{"formula": "CrMn₂Co₃", "sg": "No. 65", "xc": "r²SCAN", "unscreened plasma frequency [eV]": 2.50, "rms band velocity at the Fermi level [×10⁵ m/s]": 2.27, "electrical resistivity times electron MFP [×10⁻¹⁶ Ω m²]": 20.7, "smallest intraband plasma frequency [eV]": 2.24, "ħω_p (max) [eV]": 2.74, "resistivity scaling figure of merit ρλ for the best axis [×10⁻¹⁶ Ω m²]": 17.5}
{"formula": "HfZrS3", "sg": "C2/m", "xc": "r²SCAN", "remark": "metallic, and in good metals electrons carry most of the heat", "Pugh's ductility index (B/G)": 1.66, "speed of longitudinal sound waves [km/s]": 5.10, "shear wave velocity [km/s]": 2.95, "average sound velocity [km/s]": 3.27, "Debye temperature [K]": 358, "minimal lattice thermal conductivity (k_min) [W/mK]": 0.82}
{"formula": "Ni₃Zn₅", "sg": "No. 139", "xc": "r²SCAN", "real part of the relative permittivity at 633 nm": -7.1, "imaginary permittivity ε″ at 633 nm": 11}
{"formula": "wurtzstannite Cu₂ZnSiSe₄", "xc": "r²SCAN", "CBM shift per unit temperature at 300 K excluding lattice expansion [meV/K]": -0.16, "CBM ZPR (fixed lattice) [meV]": -27, "electron–phonon renormalisation of the conduction band minimum at 300 K with fixed lattice parameters [meV]": -61}
{"formula": "CsGaTiO₄", "sg": "No. 8", "xc": "r²SCAN", "computed minimum direct band gap [eV]": 4.55}
{"formula": "Y₄MgRuCu₂", "sg": "No. 166", "xc": "r²SCAN", "stiffness coefficient c11 [GPa]": 106, "stiffness coefficient c12 [GPa]": 60.3, "stiffness coefficient c13 [GPa]": 44.1, "stiffness coefficient c33 [GPa]": 119, "stiffness coefficient c44 [GPa]": 25.4, "stiffness coefficient c14 [GPa]": 2.1}
{"formula": "Zr₆VIr₅", "sg": "No. 65", "xc": "r²SCAN", "avg. Bader charge (Zr) [e]": 1.56, "avg. Bader charge (V) [e]": -0.01, "avg. Bader charge (Ir) [e]": -1.88}
{"formula": "C₄H₉NO", "sg": "No. 14", "xc": "r²SCAN+rVV10 shifted to the HSE06 gap", "threshold energy for direct absorption of 1 per micrometer [eV]": 6.72, "computed absorption threshold measured from the band-gap energy [eV]": 0.09, "threshold energy for direct absorption of 10 per micrometer [eV]": 7.15, "direct-transition absorption coefficient α(589 nm) [per μm]": 0.00, "theoretical maximum power conversion efficiency of a 0.5 μm thick solar cell from direct absorption [%]": 0.0}
{"formula": "cubic Ac(110) grown on orthorhombic YScO₃(001)", "xc": "r²SCAN+rVV10", "minimum distance across the interface d_min [angstrom]": 2.45, "interface dipole (ID) [eV]": 0.18}
{"formula": "AsSe₂", "sg": "No. 4", "xc": "r²SCAN", "elastic shear modulus [GPa]": 7, "E [GPa]": 18}
{"formula": "UH₁₂C₈O₆", "sg": "No. 2", "xc": "r²SCAN+rVV10 shifted to the HSE06 gap", "n∞": 1.70, "optical permittivity ε_opt": 2.89, "index of refraction n for 589 nm light": 1.72, "optical anisotropy Δn in the long-wavelength limit": 0.051, "birefringence at 589 nm": 0.056, "Abbe number Vd": 45}
{"formula": "Mg7MnO8", "sg": "P4/mmm", "case": "+1% uniaxial strain along [110], other dimensions held", "xc": "HSE06", "computed Eg [eV]": 2.32}
{"formula": "C6H8O4", "sg": "P1", "case": "+1.2% biaxial strain in the (010) plane", "xc": "SCAN+rVV10", "harmonic mean of the directional hole effective masses [m₀]": 4.662}
{"formula": "Nb₂VTe₄", "sg": "No. 12", "xc": "r²SCAN", "stiffness coefficient c11 [GPa]": 116, "stiffness coefficient c12 [GPa]": 32.8, "stiffness coefficient c13 [GPa]": 26.0, "stiffness coefficient c22 [GPa]": 121, "stiffness coefficient c23 [GPa]": 44.4, "stiffness coefficient c33 [GPa]": 154}
{"formula": "CsK₃Ag₂As₂", "sg": "No. 6", "xc": "r²SCAN + SOC", "magnitude of the valence-band spin splitting [meV]": 10, "CB spin splitting [meV]": 0.00, "conduction-band spin-splitting coefficient α [eV Å]": 0.16}
{"formula": "Fe₆GeSi", "sg": "No. 123", "xc": "PBEsol", "plasma frequency of the majority-spin carriers [eV]": 1.5, "Fermi-level DOS of majority-spin electrons [per eV per atom]": 0.083, "e–ph coupling parameter λ_maj of majority-spin electrons": 0.074, "majority-spin transport electron-phonon coupling constant": 0.076, "ħω_p (minority spin) [eV]": 3.2, "density of states at the Fermi energy in the minority spin channel [per eV per atom]": 0.64}
{"formula": "RbScS₂", "sg": "No. 166", "xc": "r²SCAN", "electron Fröhlich coupling constant": 1.93, "electron-polaron binding energy Eb [meV]": 79, "polaron-renormalized electron effective mass [m₀]": 1.1, "αh": 1.94, "Eb (hole polaron) [meV]": 78, "h⁺ polaron eff. mass [m₀]": 1.1}
{"formula": "LiIrF₅", "sg": "No. 15", "xc": "r²SCAN", "remark": "Some of its fitted couplings may be false, so none of these values can be relied on", "⟨μ_spin(Ir)⟩ including induced moments [Bohr magnetons]": 1}
{"formula": "Ca₃SiO₅", "sg": "No. 186", "xc": "r²SCAN", "stiffness coefficient c11 [GPa]": 211, "stiffness coefficient c12 [GPa]": 82.1, "stiffness coefficient c13 [GPa]": 61.3, "stiffness coefficient c33 [GPa]": 141, "stiffness coefficient c44 [GPa]": 49.7}
{"formula": "Li₈Mn₃Ti₄O₁₅", "sg": "No. 36", "xc": "r²SCAN+U", "K0 [GPa]": 109}
{"formula": "ZnHg₂SSe₂", "sg": "No. 156", "xc": "r²SCAN", "length of lattice vector a [angstrom]": 3.887, "c-axis length [angstrom]": 9.730, "ρ [g/cm³]": 8.564, "average nearest-neighbor distance [angstrom]": 2.727, "distance from mercury to the closest atom in its first coordination shell [angstrom]": 2.822, "maximum first-shell Hg–neighbour separation r_max [angstrom]": 2.855}
{"formula": "Ta₂NbSe₂S₄", "sg": "No. 8", "xc": "r²SCAN+rVV10", "DOS at EF with SOC [per eV per atom]": 0.28}
{"formula": "Sr₁₃Y₆F₄₃", "sg": "No. 146", "xc": "r²SCAN", "effective mass of conduction electrons within the a–b plane [m₀]": 1.0, "electron effective mass along the c axis [m₀]": 1.1}
{"formula": "YbU(PO₄)₂", "sg": "No. 5", "xc": "r²SCAN+U", "EFG Vzz (P) [×10²¹ V/m²]": 1.96, "η of the EFG at P": 0.66}
{"formula": "Sr2ZnAsP", "sg": "Cmc21", "xc": "r²SCAN+rVV10 and r²SCAN", "largest longitudinal piezoelectric stress constant [C m⁻²]": 0.96, "maximum longitudinal piezoelectric strain coefficient [pC/N]": 62.7, "max. piezo charge constant d (shear mode) [pC/N]": 117, "absolute value of the hydrostatic piezoelectric charge coefficient [pC/N]": 7.8, "largest longitudinal open-circuit electric field per unit uniaxial stress [mV m/N]": 178, "(k_t²)_max [%]": 8.0}
{"formula": "Sc₂SeS₂", "sg": "No. 71", "case": "sulfur interstitial (Sᵢ), at the allowed chemical potentials that minimize its formation energy", "xc": "r²SCAN with HSE06 band edges", "defect formation energy with EF halfway between the VBM and CBM [eV]": 1.05}
{"formula": "Ba2Cu3Al5", "sg": "Ibam", "xc": "r²SCAN", "Ba 5p orbital occupancy per atom": 5.9, "band center ε_5p − EF of occupied Ba states [eV]": -13.16, "Cu 3d orbital occupancy per atom": 9.7, "band center ε_3d − EF of occupied Cu states [eV]": -3.15, "Al 3p orbital occupancy per atom": 2.5, "band center ε_3p − EF of occupied Al states [eV]": -2.45}
{"formula": "indium replacing germanium or silicon at the interface of Ti₅Si₃(0001) on Si₀.₅Ge₀.₅(111)", "case": "areal density 1.88 × 10¹⁴ cm⁻²", "xc": "r²SCAN", "remark": "another sort of site lies lower; the contact is strongly strained; an idealized interface; this method failed its lab check", "segregation energy from bulk Si₀.₅Ge₀.₅ [eV]": -1.42, "segregation energy from bulk Ti₅Si₃ [eV]": -1.77, "site-energy difference ΔE (Ti₅Si₃ interior − Si₀.₅Ge₀.₅ interior) [eV]": 0.35}
{"formula": "CuSbF₆", "sg": "No. 148", "xc": "MS0", "electronic density of states near the Fermi level (within about 0.2 eV) [states/eV per atom]": 0.367, "maximum local spin moment [Bohr magnetons]": 0.171}
{"formula": "In₃GaP₂Sb₂", "sg": "No. 38", "xc": "HSE06", "ΔEf [eV per atom]": -0.22}
{"formula": "K₂Po(OH)₆", "sg": "No. 148", "xc": "HSE06", "computed minimum direct band gap [eV]": 4.49, "computed band gap in the presence of spin-orbit coupling [eV]": 3.39, "computed minimum direct band gap with spin-orbit coupling [eV]": 3.66}
{"formula": "w-InN", "xc": "optB86b-vdW", "ΔEf [eV per atom]": -0.02, "measured": "formation enthalpy = -21 kJ/mol (wurtzite, 298 K)"}